Computed values

half-Heusler TmNiBi by r²SCAN => Tm root mean square displacement (1D RMSD) at 0 K 0.032 angstrom, Ni root mean square displacement (1D RMSD) at 0 K 0.044 angstrom, Bi root mean square displacement (1D RMSD) at 0 K 0.030 angstrom